DFT results

We ran G₀W₀@r2SCAN on C6N4Se2Cl2 (space group P42/m) and found that its calculated minimum direct gap minus fundamental gap from G0W0, excluding exciton binding is 0.10 eV.